First-principles data

formula	space group	case	observed	theory	remark	result
NbNi₂Al	P6₃/mmc	-	NbNi2Al (Heusler, Fm-3m): Sommerfeld coefficient = 10.948 mJ/(mol K²)	PBEsol+DMFT	-	Sommerfeld coefficient 9.300 mJ/(mol K²)
Lu-doped La₂O₃ glass (23 cation % Lu)	-	-	-	r²SCAN+rVV10	a learned potential made the glass	phonon entropy at 300 K 3.22 k_B per atom; ZPE 48.5 meV/atom
NbPdAl	Cmcm	-	-	r²SCAN	-	energy above hull (E_hull) 52 meV/atom; cohesive energy 5.28 eV atom⁻¹; DOS at E_F 0.55 per eV per atom; bare Sommerfeld coefficient 3.93 mJ/(mol K²); crystal density 8.05 g/cm³
SrYCuS3	Pnma	-	-	r²SCAN, harmonic, at constant volume	-	molar heat capacity at constant volume at 298 K (harmonic, r²SCAN) 139.2 J/(mol K)
Mg14NiVO16	P4/mmm	-	-	r²SCAN+U	-	constant-volume heat capacity at 50 K 16 J/(mol K); constant-volume heat capacity at 100 K 138 J/(mol K); constant-volume heat capacity at 200 K 435 J/(mol K); constant-volume heat capacity at 298 K 592 J/(mol K); constant-volume heat capacity at 600 K 739 J/(mol K); constant-volume heat capacity at 1000 K 774 J/(mol K)
LuRhPo	F4̄3m	-	-	r²SCAN	-	energy above hull (E_hull) 0.0 meV/atom; cohesive energy 4.93 eV atom⁻¹; DOS at E_F 0.05 per eV per atom; bare Sommerfeld coefficient 0.36 mJ/(mol K²); crystal density 11.48 g/cm³; ΔH_f (incl. SOC) -0.856 eV atom⁻¹
YScIn₂	Pmmm	-	-	r²SCAN	-	energy above hull (E_hull) 15 meV/atom; cohesive energy 3.81 eV atom⁻¹; DOS at E_F 0.55 per eV per atom; bare Sommerfeld coefficient 5.20 mJ/(mol K²); crystal density 6.20 g/cm³
Ni₄In₃Sn₂Sb	P3m1	(0001) biaxial strain, ε = -3.6%	-	PBEsol+DMFT	-	Sommerfeld coefficient 8.94 mJ/(mol K²)
FeCo₄Ga	P3m1	-	-	r²SCAN, harmonic	-	upper-to-lower edge frequency ratio of the lowest phonon band gap (r2SCAN, 1 if no gap) 1; ZPVE (r²SCAN) 38.4 meV/atom; vib. entropy (298 K, r2SCAN) 163.2 J/(mol K); harmonic vibrational heat capacity per unit volume at 298 K calculated with r2SCAN 3.316 MJ/(m³·K)
Fe₁₃Co₃	Amm2	-	-	r²SCAN	-	energy above hull (E_hull) 13 meV/atom; cohesive energy 4.77 eV atom⁻¹; DOS at E_F 0.45 per eV per atom; bare Sommerfeld coefficient 16.8 mJ/(mol K²); crystal density 8.13 g/cm³
zirconium aluminum niobium oxide glass (Zr₀.₅₇Al₀.₃₂Nb₀.₁₁O₁.₈₉₅)	-	-	-	r²SCAN+rVV10	a learned potential made the glass	phonon entropy at 300 K 2.04 k_B per atom; ZPE 75.4 meV/atom
NiAg₂Sn₂	P6̄m2	-	-	PBEsol+DMFT	-	Sommerfeld coefficient 4.790 mJ/(mol K²)
Rh₂Pt₅Cu₂	C2/m	-	-	r²SCAN	-	energy above hull (E_hull) 63 meV/atom; cohesive energy 5.28 eV atom⁻¹; DOS at E_F 1.17 per eV per atom; bare Sommerfeld coefficient 24.93 mJ/(mol K²); crystal density 16.99 g/cm³; ΔH_f (incl. SOC) -0.052 eV atom⁻¹
inverse Heusler Ti₂FeGa	-	-	-	PBEsol+DMFT	-	Sommerfeld coefficient 21.612 mJ/(mol K²)
CuZrVS₄	Imma	-	-	r²SCAN	-	energy above hull (E_hull) 8 meV/atom; cohesive energy 5.02 eV atom⁻¹; DOS at E_F 0.32 per eV per atom; bare Sommerfeld coefficient 5.25 mJ/(mol K²); crystal density 4.21 g/cm³
CaCu₂Al₃	P6/mmm	-	-	r²SCAN	-	energy above hull (E_hull) 0.0 meV/atom; cohesive energy 3.80 eV atom⁻¹; DOS at E_F 0.25 per eV per atom; bare Sommerfeld coefficient 3.54 mJ/(mol K²); crystal density 4.06 g/cm³
CuSiS₃	Pmma	-	-	PBEsol+DMFT	-	Sommerfeld coefficient 4.270 mJ/(mol K²)
Sr₃Si₂As₄	C2/c	-	-	r²SCAN+rVV10	-	S_vib(50 K) 36.9 J/(mol K); S_vib(100 K) 112.5 J/(mol K); S_vib(200 K) 230.4 J/(mol K); S_vib(298 K) 310.5 J/(mol K); S_vib(600 K) 460.8 J/(mol K); S_vib(1000 K) 574.2 J/(mol K)
ZrTiBi	P4/nmm	-	-	r²SCAN	-	energy above hull (E_hull) 10 meV/atom; cohesive energy 4.58 eV atom⁻¹; DOS at E_F 0.65 per eV per atom; bare Sommerfeld coefficient 4.62 mJ/(mol K²); crystal density 8.85 g/cm³; ΔH_f (incl. SOC) -0.328 eV atom⁻¹
TiZn	Cmmm	-	-	PBEsol+DMFT	-	Sommerfeld coefficient 1.038 mJ/(mol K²)
La₂MgAlTe₅	Cmc2₁	-	-	r²SCAN+rVV10	-	energy above hull (E_hull) 93 meV/atom; cohesive energy 4.24 eV atom⁻¹; DOS at E_F 0.25 per eV per atom; bare Sommerfeld coefficient 5.22 mJ/(mol K²); crystal density 5.87 g/cm³; ΔH_f (incl. SOC) -1.285 eV atom⁻¹
CaGa₂O₄	Pna2₁	-	-	r²SCAN	-	S_vib(50 K) 9.8 J/(mol K); S_vib(100 K) 36.4 J/(mol K); S_vib(200 K) 93.1 J/(mol K); S_vib(298 K) 141.4 J/(mol K); S_vib(600 K) 245.0 J/(mol K); S_vib(1000 K) 329.7 J/(mol K)
TaW3	Cm	-	-	r²SCAN	-	energy above hull (E_hull) 14 meV/atom; cohesive energy 8.05 eV atom⁻¹; DOS at E_F 0.33 per eV per atom; bare Sommerfeld coefficient 3.12 mJ/(mol K²); crystal density 18.63 g/cm³; ΔH_f (incl. SOC) -0.082 eV atom⁻¹
TaTe₄	P4/ncc	-	-	r²SCAN+rVV10	-	constant-volume heat capacity at 50 K 57.0 J/(mol K); constant-volume heat capacity at 100 K 98.0 J/(mol K); constant-volume heat capacity at 200 K 117.0 J/(mol K); constant-volume heat capacity at 298 K 121.0 J/(mol K); constant-volume heat capacity at 600 K 124.0 J/(mol K); constant-volume heat capacity at 1000 K 124.5 J/(mol K)
CsTiTeSe	Cc	-	-	PBEsol+DMFT	-	Sommerfeld coefficient 27.652 mJ/(mol K²)
Ba₂NiPd	R3m	-	-	r²SCAN+rVV10	-	energy above hull (E_hull) 86 meV/atom; cohesive energy 3.68 eV atom⁻¹; DOS at E_F 0.56 per eV per atom; bare Sommerfeld coefficient 5.28 mJ/(mol K²); crystal density 5.28 g/cm³
Mg₂Ge₂P₃N	C2	-	-	PET-OMAD-S (machine-learned potential)	-	α_V/3 (300 K) 3.625 ×10⁻⁶ K⁻¹; Grüneisen constant γ at 300 K 0.458; heat capacity at 300 K under constant pressure 168.08 J/(mol K); entropy at 298.15 K 190.96 J/(mol K)
ordered CdAs₁.₂₅P₀.₇₅	P2	-	-	r²SCAN	-	α_V/3 (300 K) 8.606 ×10⁻⁶ K⁻¹; Grüneisen constant γ at 300 K 0.748; heat capacity at 300 K under constant pressure 69.87 J/(mol K); entropy at 298.15 K 106.71 J/(mol K)
InSnSb	P3m1	-	-	r²SCAN+rVV10	-	energy above hull (E_hull) 110 meV/atom; cohesive energy 2.99 eV atom⁻¹; DOS at E_F 0.36 per eV per atom; bare Sommerfeld coefficient 2.52 mJ/(mol K²); crystal density 6.83 g/cm³; ΔH_f (incl. SOC) -0.022 eV atom⁻¹
FeAlO₃	Pna2₁	-	-	r²SCAN+U	-	S_vib(50 K) 2.0 J/(mol K); S_vib(100 K) 11.5 J/(mol K); S_vib(200 K) 41.5 J/(mol K); S_vib(298 K) 71.5 J/(mol K); S_vib(600 K) 142.5 J/(mol K); S_vib(1000 K) 202.5 J/(mol K)
ordered Ga₀.₂₅Al₀.₇₅N	Pmn2₁	-	-	r²SCAN	-	S_vib(50 K) 0.4 J/(mol K); S_vib(100 K) 3.2 J/(mol K); S_vib(200 K) 12.4 J/(mol K); S_vib(298 K) 22.8 J/(mol K); S_vib(600 K) 49.4 J/(mol K); S_vib(1000 K) 72.8 J/(mol K)
NaCl-type BaS	-	-	heat capacity = 11.8 cal/(mol K) (293 K)	r²SCAN+rVV10	-	constant-volume heat capacity at 50 K 19.8 J/(mol K); constant-volume heat capacity at 100 K 36.4 J/(mol K); constant-volume heat capacity at 200 K 45.8 J/(mol K); constant-volume heat capacity at 298 K 48.0 J/(mol K); constant-volume heat capacity at 600 K 49.4 J/(mol K); constant-volume heat capacity at 1000 K 49.8 J/(mol K)